Simulation summary

ZnMgBaS3 [Pmn21] | r2SCAN meta-GGA (remark: without LO-TO splitting) | top optical phonon: 379 cm-1
Rh6RuFe [P4/mmm] | r2SCAN with spin–orbit coupling | magnetic anisotropy constant: 0.19 MJ/m³ | magnetic anisotropy energy: 0.13 meV per magnetic atom
Zn2Mn(PO4)2 [P21/c], at 300 K | r2SCAN+U | lattice thermal conductivity (a): 2.3 W/(m K) | lattice thermal conductivity (b): 1.6 W/(m K) | lattice thermal conductivity (c): 2.2 W/(m K)
diopside (CaMgSi2O6) [C2/c], F on O's site, site 8f at 0.14 0.25 0.68, in the growth that favours it most | r2SCAN with HSE06 band edges | formation energy with Fermi level at valence band top (charge +1): -3.18 eV | formation energy with Fermi level at valence band top (charge 0): 3.03 eV | formation energy with Fermi level at valence band top (charge -1): 8.14 eV
V2SiO4 [Fd-3m] | r2SCAN+U and HSE06 | electronic permittivity: 4.35 | ionic permittivity: 3.47 | refractive index: 2.09 | birefringence: 0.000 | reflectance below the gap: 0.124 | electronic polarisability: 8.81 Å³ per formula unit
PrCsSiO4 [P21/m] | r2SCAN meta-GGA | electrons per atom (filled shells, Cs 5p): 5.9 | band centre from the valence band top (filled shells, Cs 5p): -6.46 eV | electrons per atom (filled shells, Pr 5d): 1.2 | band centre from the valence band top (filled shells, Pr 5d): -2.19 eV | electrons per atom (filled shells, Si 3p): 0.9 | band centre from the valence band top (filled shells, Si 3p): -3.21 eV
CdGaAsS [R3m] | r2SCAN with spin–orbit coupling (remark: The undoped crystal's own electrons and holes change the coefficient by 10 μV/K or more up to 10¹⁸ per cm³ at 900 K, and the second set's often at heavier doping and lower temperature too. Those values hang on the gap, and on giving electrons and holes the same relaxation time. r2SCAN usually makes a gap too narrow. HSE06 gives these bands a gap of 1.30 eV) | undoped Seebeck coefficient (a, 600 K): -477 μV/K | undoped Seebeck coefficient (a, 900 K): -326 μV/K | undoped Seebeck coefficient (c, 600 K): -748 μV/K | undoped Seebeck coefficient (c, 900 K): -514 μV/K
CH5MnO4P [Pnma] | r2SCAN+rVV10 and HSE06 | strongest infrared line: 974 cm-1 | strongest infrared line's intensity: 928 km/mol | total infrared intensity: 5356 km/mol | highest polar longitudinal frequency: 3632 cm-1